Calculated properties

| Compound | Symmetry | Method | Result |
|---|---|---|---|
| GaBSb2 | P3m1 | MACE-MPA-0 (machine-learned potential) | conventional cell volume (4 atoms) 94.76 Å³ |
| gallium tantalate | I4_1md | HSEsol | cell volume V 254.9 Å³; number of formula units Z 4 |
| SrAuBi | P6_3/mmc | GGA-PBEsol | cell volume V (Z = 2) 173.9 Å³; volume per atom 28.98 Å³ |
| InHCl2 | P4/mmm | GGA-PBEsol | volume of the unit cell 98.09 Å³; number of formula units Z 1; volume per atom 24.52 Å³ |
| AuCu2GeTe4 | Aem2 | SevenNet-0 (machine-learned potential) | conventional cell volume (32 atoms) 901.7 Å³ |
| WFe2P12 | Pbcn | r²SCAN | unit cell volume (Z = 4) 864.6 Å³; volume per atom 14.41 Å³ |
| Y2ZnGe | C2/m | PET-OMat-S (machine-learned potential) | unit cell volume (Z = 2) 180.3 Å³; volume per atom 22.53 Å³ |
| Pd6BC | P312 | TM | unit-cell volume (8 atoms) 103.6 Å³ |